DFT results

CoIr5V6 [No. 12] / r2SCAN / magnetisation μ_0M 0.15 T / electron spin polarisation at ε_F 15 %
CsPa3Rb2S8 [No. 8] / r²SCAN+rVV10 / magnetisation μ_0M 0.006 T / electron spin polarisation at ε_F -28 %
Ti5FeRh4 [P4/mmm] / r2SCAN / magnetisation μ_0M 0.011 T / electron spin polarisation at ε_F 27 %
InPd5Sr12 [No. 71] / r2SCAN / magnetisation μ_0M 0.023 T / electron spin polarisation at ε_F -20 %
CoFe2Pt5 [No. 55] / r2SCAN / magnetisation μ_0M 1.10 T / electron spin polarisation at ε_F -16 %
Ag3HgO12Ru4 [No. 146] / r2SCAN (remark: the magnetic order is undecided) / magnetisation μ_0M 0.01 T / Fermi-level spin polarization magnitude 7 % / FM stabilisation energy against the most favourable competing order -76 meV per magnetic atom
CaF6Pu [No. 225] / r2SCAN / magnetisation μ_0M 0.27 T
ScPuF6 [Fm-3m] / r²SCAN+U / magnetisation μ_0M 0.36 T
CuLi3S6U2 [No. 2] / r2SCAN / magnetisation μ_0M 0.19 T / electron spin polarisation at ε_F 100 %
Co4FePt3 [No. 71] / r2SCAN / magnetisation μ_0M 1.36 T / electron spin polarisation at ε_F -65 %
Cr3N2 [No. 167] / r2SCAN / magnetisation μ_0M 0.50 T / electron spin polarisation at ε_F 66 %
Al4Sc5Y [No. 123] / r2SCAN / magnetisation μ_0M 0.040 T / electron spin polarisation at ε_F 25 %